{"formula": "HoErWB6", "sg": "P6mm, #183", "xc": "r2SCAN+rVV10", "unit cell volume (9 atoms) [Å³]": 93.42, "volume per atom [Å³]": 10.38}
{"formula": "YNbO3", "sg": "I4/mmm, #139", "xc": "r2SCAN meta-GGA", "unit cell volume [Å³]": 243.2, "number of formula units Z": 4, "volume per atom [Å³]": 12.16}
{"formula": "Lu6WO12", "sg": "R-3, #148", "xc": "r2SCAN meta-GGA", "unit cell volume (hexagonal axes, Z = 3) [Å³]": 727.9}
{"formula": "LiSmS2", "sg": "P-3m1, #164", "xc": "vdW-DF-cx", "unit cell volume (4 atoms) [Å³]": 85.20}
{"formula": "W4C3", "sg": "R-3m, #166", "xc": "DFT (PBEsol)", "unit cell volume (hexagonal axes) [Å³]": 234.4, "number of formula units Z": 3}
{"formula": "PbGeBr2I2", "sg": "P2/m, #10", "xc": "rVV10", "unit cell volume (Z = 1) [Å³]": 216.0, "volume per atom [Å³]": 36.01}
{"formula": "Heusler TiNi2Al", "xc": "DFT-LDA", "unit cell volume [Å³]": 192.0, "number of formula units Z": 4}
{"formula": "Cd2HgSeTe2", "sg": "P1, #1", "xc": "DFT (PBEsol)", "remark": "doubtful: it relaxed to a cell whose proportions differ from the given one's by over 8%", "unit cell volume [Å³]": 193.1, "number of atoms in the cell": 6, "volume per atom [Å³]": 32.18}
{"formula": "LaYTa2O8", "sg": "P2, #3", "xc": "MACE-MPA-0 (machine-learned potential)", "unit cell volume [Å³]": 161.2, "number of atoms in the cell": 12}
{"formula": "Pb2Zr11N10", "sg": "P-3m1, #164", "xc": "r2SCAN meta-GGA", "unit cell volume [Å³]": 325.7, "number of formula units Z": 1, "volume per atom [Å³]": 14.16}
{"formula": "Ca3Pt2Au", "sg": "Cmmm, #65", "xc": "r2SCAN meta-GGA", "unit cell volume (Z = 2) [Å³]": 261.8}
{"formula": "B1 CaSe", "xc": "SevenNet-0 (machine-learned potential)", "unit cell volume [Å³]": 212.1, "number of atoms in the cell": 8, "volume per atom [Å³]": 26.52}